First-principles data

| compound | space group | method | shortest Mn–O bond length [Å] | shortest Ba–O bond length [Å] |
|---|---|---|---|---|
| Ba3Mn2O6 (barium manganese oxide) | I4/mmm, No. 139 | r2SCAN+U | 1.98 | 2.72 |